We ran rigid-ion Morse (force field) on tin dioxide (space group I4/m, #87) and found that its volume of the unit cell (Z = 8) is 332.8 Å³.